CsCl-type PdMg in Pm-3m
functional: PBEsol
cell volume V: 31.05 Å³
number of atoms in the cell: 2

Sn4S2SeTe in R3m
functional: r²SCAN
conventional cell volume (hexagonal axes, 24 atoms): 661.2 Å³